{"compound": "NaCuTe", "space_group": "Pnma", "method": "HSE06 hybrid DFT", "total magnetic moment per formula unit [μB]": 0.00}
{"compound": "SmTiO3Cl", "space_group": "C2/m", "method": "DFT (PBE)", "remark": "4f moments left out", "magnetic moment [μB/formula unit]": 0.00}
{"compound": "Th2UO6", "space_group": "P-3m1", "method": "r2SCAN meta-GGA", "total spin moment [μB/formula unit]": 2.00}
{"compound": "MgH2F4", "space_group": "Fdd2", "method": "r²SCAN+rVV10", "net magnetic moment [μB per formula unit]": 0.00}
{"compound": "Al31Ge16BiTe16", "space_group": "P2", "method": "HSEsol", "total spin moment per formula unit [μB]": 0.00}
{"compound": "ScFe2GaC", "space_group": "Cmcm", "method": "r2SCAN meta-GGA", "total spin moment per formula unit [μB]": 0.00}
{"compound": "TiGeO3", "space_group": "R-3", "method": "rev-vdW-DF2", "net moment per formula unit [μB]": 0.00}
{"compound": "LaPd3Pt2", "space_group": "Cmmm", "method": "DFT-LDA", "magnetic moment [μB per formula unit]": 0.00}
{"compound": "V2BAs", "space_group": "R-3m", "method": "DFT (PBE)", "total magnetic moment [μB per formula unit]": 0.00}
{"compound": "SnReS3Se", "space_group": "P3m1", "method": "DFT (PBE)", "remark": "another spin order may be lower", "magnetic moment per formula unit [μB]": 0.90}
{"compound": "KPbMn2Br8", "space_group": "P-3", "method": "r²SCAN+U+rVV10", "M_tot [μB per formula unit]": 9.0}
{"compound": "YGa", "space_group": "Cmcm", "method": "BEEF-vdW", "total spin moment per formula unit [μB]": 0.00}